| formula | symmetry | system | method | remark | result |
|---|---|---|---|---|---|
| cubic AgBa2Sb | Fm-3m, #225 | substitutional N on the Sb site, at the allowed chemical potentials that minimize its formation energy | r2SCAN+rVV10 with HSE06 band edges | - | formation energy with Fermi level at valence band top (charge 0) 2.18 eV |
| monoclinic NOS2Y3 | C2/m, #12 | substitutional C on the O site, at the allowed chemical potentials that minimize its formation energy | r2SCAN with HSE06 band edges | further charges may be stable | formation energy with Fermi level at valence band top (charge +4) -3.81 eV; formation energy with Fermi level at valence band top (charge +3) -2.68 eV; formation energy with Fermi level at valence band top (charge +1) 1.75 eV; formation energy with Fermi level at valence band top (charge 0) 3.50 eV; formation energy with Fermi level at valence band top (charge -1) 5.36 eV; formation energy with Fermi level at valence band top (charge -2) 8.00 eV |